{"formula": "Ni₃OF₅", "sg": "#31", "xc": "r2SCAN+U", "ΔE to next VB (same spin) [eV]": 0.05}
{"formula": "magnesium aluminum oxide Mg₂Al₂O₅", "sg": "#46", "xc": "DFT-r2SCAN", "CBM effective mass [m0]": 0.38}
{"formula": "mercury cadmium sulfide Hg₂Cd₅S₇", "sg": "#119", "xc": "DFT-HSE06", "bulk modulus B [GPa]": 59}
{"formula": "Gd2GeCl2", "sg": "P-3m1", "xc": "r2SCAN+rVV10", "ΔE to next VB (same spin) [eV]": 0.00}
{"formula": "CaMgAuAl intermetallic", "sg": "#12", "case": "(001) surface plane, 7.6 Å film", "xc": "DFT-HSE06", "remark": "doubtful: it includes the strain energy of another functional's geometry", "surface formation energy [J m⁻²]": 0.92}
{"formula": "trirutile zinc tantalate", "case": "Sm_Zn center, in the growth that favours it most", "xc": "r2SCAN with HSE06 band edges", "remark": "further charges may be stable", "formation energy in the +1 charge state with the Fermi level at the valence band maximum [eV]": -1.59}
{"formula": "Mg₄B₃H₄O₆F", "sg": "#3", "xc": "r2SCAN+rVV10", "ΔHf [eV per atom]": -2.11}
{"formula": "manganese titanate-I", "xc": "r2SCAN+U", "rms atomic displacement of manganese per Cartesian direction at 0 K [Å]": 0.043, "rms atomic displacement of titanium per Cartesian direction at 0 K [Å]": 0.039, "rms atomic displacement of oxygen per Cartesian direction at 0 K [Å]": 0.055}